First-principles data

compound	symmetry	case	functional	electronic specific heat coefficient [mJ/(mol K²)]
CoIrScGe	F-43m, no. 216	at 15 GPa	PBEsol+DMFT	25.712